[DFT (PBEsol)] Ba2TaRuO6 (space group P4/mmm): unit cell volume = 131.1 Å³, number of formula units Z = 1
[DFT (r2SCAN)] Sr₃Zn₂P₄ (space group C2/m, No. 12): conventional cell volume = 412.4 Å³, number of formula units Z = 2